Simulation summary

Zr₂V₃Pt (space group P6₃/mmc, hexagonal)
functional: DFT (r2SCAN)
cell volume V: 199.8 Å³
number of formula units Z: 2
volume per atom: 16.65 Å³

FeIr₄Cd₃ (space group P4/mmm, tetragonal)
functional: r²SCAN+rVV10
volume of the conventional unit cell (8 atoms): 124.3 Å³
volume per atom: 15.54 Å³

geikielite (MgTiO3) (space group R-3)
functional: B1WC
cell volume (hexagonal axes): 301.1 Å³
number of atoms in the cell: 30

V₆BAs₂ (space group P6̄2m, hexagonal)
functional: DFT (PBEsol)
cell volume (Z = 1): 111.7 Å³

In2Ga2PAs3 (space group Pmm2)
functional: DFT (PBEsol)
cell volume (8 atoms): 197.1 Å³

TiVN₂ (space group P2/c, monoclinic)
functional: DFT (r2SCAN)
unit cell volume: 74.32 Å³
number of atoms in the cell: 8

Hf₂WRu (space group P4/mmm, tetragonal)
functional: DFT (r2SCAN)
volume of the conventional unit cell: 70.28 Å³
number of formula units Z: 1
volume per atom: 17.57 Å³

Zr₈Re (space group C2/m, monoclinic)
functional: DFT (r2SCAN)
cell volume V (18 atoms): 399.8 Å³

B19 MoIr
functional: MS1
unit cell volume (4 atoms): 58.05 Å³

ScMo₂B₄ (space group Immm, orthorhombic)
functional: DFT (PBEsol)
volume of the unit cell (Z = 2): 137.4 Å³
volume per atom: 9.817 Å³

HfSnS₄ (space group C2/m, monoclinic)
functional: HSE06+D3
unit cell volume: 279.6 Å³
number of formula units Z: 2

Bi2IBr5 (space group P1)
functional: r²SCAN+D3(BJ)
cell volume (8 atoms): 296.9 Å³
volume per atom: 37.12 Å³

PdFe (space group P4/mmm, tetragonal)
functional: EAM (force field)
unit cell volume: 78.75 Å³
number of formula units Z: 3

rock-salt zirconium monoxide
functional: DFT (PBEsol)
unit cell volume: 93.66 Å³
number of formula units Z: 4

Cs₂Sn₅S₁₁ (space group P1, triclinic)
functional: DFT (r2SCAN)
unit cell volume (18 atoms): 545.9 Å³

Al₅AsP₃Sb (space group Cm, monoclinic)
functional: MACE-MPA-0 (machine-learned potential)
volume of the unit cell (20 atoms): 453.5 Å³